Computed values

When Au3Mg4 [I4/mmm] is calculated with HSE06 hybrid DFT, the unit cell volume is 261.2 Å³ and the number of atoms in the cell is 14.
When Au3RhTa4 [I4/mmm, no. 139] is calculated with optPBE-vdW, the unit cell volume (Z = 2) is 275.6 Å³.
When VCa2Na3O6 [Fddd, no. 70] is calculated with PBE+U, the unit cell volume (Z = 8) is 1200 Å³ and the volume per atom is 12.50 Å³.
We ran DFT (PBEsol) on SnGe [F-43m] and found that its volume of the unit cell (8 atoms) is 228.4 Å³ and its volume per atom is 28.55 Å³.
We ran r2SCAN+rVV10 on CuAg2RbTe2 [C2/m, no. 12] and found that its volume of the conventional unit cell (24 atoms) is 639.6 Å³.
We ran SevenNet-l3i5 (machine-learned potential) on Zn2In2PNO2 [Pm] and found that its unit cell volume is 130.0 Å³ and its number of formula units Z is 1.
When Bi6TiO8(PO4)2 [C2] is calculated with r2SCAN+rVV10, the volume of the conventional unit cell is 674.5 Å³ and the number of formula units Z is 2.
When RuZr2Si2 [C2/m, no. 12] is calculated with r2SCAN meta-GGA, the cell volume (20 atoms) is 339.0 Å³ and the volume per atom is 16.95 Å³.
When Re2Cr5 [I4/mmm, no. 139] is calculated with DFT (PBEsol), the unit cell volume (14 atoms) is 170.0 Å³ and the volume per atom is 12.14 Å³.
We ran r2SCAN meta-GGA on cubic ZnO2 and found that its volume of the unit cell is 115.7 Å³, its number of formula units Z is 4 and its volume per atom is 9.640 Å³.
When B2 MgLa [Pm-3m, no. 221] is calculated with DFT (PBEsol), the unit-cell volume is 59.87 Å³ and the number of formula units Z is 1.
When antiperovskite RhFe3N [Pm-3m, no. 221] is calculated with CHGNet 0.3.0 (machine-learned potential), the unit-cell volume is 56.16 Å³, the number of formula units Z is 1 and the volume per atom is 11.23 Å³.
When In4Ir6ScZr3 [Pm, no. 6] is calculated with r2SCAN meta-GGA, the cell volume is 263.2 Å³ and the number of atoms in the cell is 14.
When ZrSnS2Se2 [C2/m] is calculated with vdW-DF3-opt2, the conventional cell volume (Z = 2) is 292.4 Å³.
When BaSiF6 [R-3m, no. 166] is calculated with WC, the volume of the conventional unit cell (hexagonal axes, 24 atoms) is 310.9 Å³.
When In3Al5Cu4Fe2 [C2, no. 5] is calculated with PET-OMat-S (machine-learned potential), the conventional cell volume is 443.1 Å³ and the number of formula units Z is 2.